GeTeO4 (Cmmm)
functional: PBE
unit cell volume: 151.0 Å³
number of formula units Z: 2

ordered Ta0.5Nb0.5SSe (P3m1, #156)
functional: PBE+D3(BJ)
unit cell volume: 120.6 Å³
number of atoms in the cell: 6
volume per atom: 20.09 Å³

Zr4C3P (R-3m)
functional: MACE-MPA-0 (machine-learned potential)
unit cell volume (hexagonal axes, 24 atoms): 343.0 Å³

V3B4 (Immm)
functional: optB88-vdW
unit cell volume: 119.6 Å³
number of atoms in the cell: 14
volume per atom: 8.546 Å³